At the hybrid DFT (HSE06) level, Be4ZnS5 in Cm shows a magnetic moment per formula unit of 0.00 μB.
According to r2SCAN+rVV10, V5GeB2 in I4/mcm has a magnetic moment per formula unit of 0.00 μB.
According to MN15-L, LaNiO2 in P4/mmm (remark: doubtful; other calculations of this phase find no net moment) has a magnetic moment per formula unit of 0.66 μB.
At the DFT (r2SCAN) level, Al3CoGd3Ge2 in P-62m shows a magnetic moment per formula unit of 0.00 μB.
At the WC level, Sn2Ag3Co3 in R3m (remark: another spin order may be lower) shows a magnetic moment per formula unit of 3.8 μB.
At the DFT (r2SCAN) level, Th2PtSi3 in Imm2 shows a magnetic moment per formula unit of 0.00 μB.
According to DFT (r2SCAN), BeNi4Ta in R3m has a magnetic moment per formula unit of 0.00 μB.
At the DFT (r2SCAN) level, SrTlCs2Br5 in C2/m shows a magnetic moment per formula unit of 0.00 μB.
At the DFT (r2SCAN) level, Mn2NiPdAl4 in Pmmm (remark: another spin order may be lower) shows a magnetic moment per formula unit of 5.17 μB.
According to vdW-DF-cx, GaSe in Pnnm has a magnetic moment per formula unit of 0.00 μB.
At the DFT (r2SCAN) level, CuGeAsS in R3m shows a magnetic moment per formula unit of 0.00 μB.
At the DFT (r2SCAN) level, K2SiN2 in I-42d shows a magnetic moment per formula unit of 0.00 μB.
According to r2SCAN+rVV10, HfPbTl2S4 in C2/c has a magnetic moment per formula unit of 0.00 μB.
At the DFT (PBEsol) level, GaAl2CuFe2 in I4/mmm shows a magnetic moment per formula unit of 0.28 μB.
According to DFT (r2SCAN), Cu3CaSi3GeO12 in R-3 (remark: another spin order may be lower) has a magnetic moment per formula unit of 3.0 μB.
At the DFT (r2SCAN) level, MnCoNi6 in P4/mmm shows a magnetic moment per formula unit of 10.23 μB.
According to DFT (r2SCAN), Re2Zr in R-3m has a magnetic moment per formula unit of 0.00 μB.
At the DFT (r2SCAN) level, NiPt in R-3m shows a magnetic moment per formula unit of 1.12 μB.
At the r2SCAN+rVV10 level, ThSrI6 in P-31c shows a magnetic moment per formula unit of 0.00 μB.
At the r2SCAN+D4 level, cubic Cu2Te shows a magnetic moment per formula unit of 0.00 μB.
At the DFT (r2SCAN) level, Ni7GeP2 in I4/mmm shows a magnetic moment per formula unit of 0.54 μB.
At the DFT (r2SCAN) level, GdCl3 in P63/m shows a magnetic moment per formula unit of 7.0 μB.
According to DFT (r2SCAN), MgBa2Na6 in C2/m has a magnetic moment per formula unit of 0.00 μB.
According to DFT (r2SCAN), WYN2 in P63/mmc (remark: the magnetic order is undecided) has a magnetic moment per formula unit of 0.59 μB.
According to DFT (r2SCAN), Rh7Ba3B2 in R-3m has a magnetic moment per formula unit of 0.00 μB.
According to DFT (r2SCAN), OsAl8Ca3O16 in P1 (remark: the magnetic order is undecided) has a magnetic moment per formula unit of 2.00 μB.
According to DFT (r2SCAN), SrWN3 in P1 has a magnetic moment per formula unit of 0.00 μB.
At the r2SCANh level, Mo3Rb2O10 in C2/c shows a magnetic moment per formula unit of 0.00 μB.
At the r2SCAN+rVV10 level, YGe2Br6F in P-6m2 shows a magnetic moment per formula unit of 0.00 μB.
At the r2SCAN+rVV10 level, GaCo in P213 shows a magnetic moment per formula unit of 0.95 μB.
At the r2SCAN+rVV10 level, CsBa4Ge5 in Cmcm (remark: the magnetic order is undecided) shows a magnetic moment per formula unit of 0.37 μB.
At the PBE+U level, Mn3La2Na2O10 in I4/mmm (remark: another spin order may be lower) shows a magnetic moment per formula unit of 8.99 μB.